crystal, symmetry, case, functional, remark, result
SrHI, P4/nmm, -, r²SCAN+rVV10, -, modulus of elasticity in shear 15 GPa; E-modulus 38 GPa
Ge0.06Sb0.06Te0.71Se0.17 glass, -, -, r²SCAN+rVV10, a learned potential made the glass, gravimetric density 5.456 g cm⁻³; E-modulus 17.457 GPa; mean coordination 2.370; average nearest-neighbor bond length 2.732 Å; energy of formation from the elements 0.050 eV/atom
Ce3Cr2N6, I4/mmm, -, HSE06, -, theoretical direct gap E_g^dir 0.33 eV
LiCuO, "I4/mmm, No. 139", "vacant lithium site, optimal growth conditions for forming the defect", r²SCAN with HSE06 band edges, -, E_form at the VBM (q = 0) 1.41 eV; E_form at the VBM (q = -1) 1.61 eV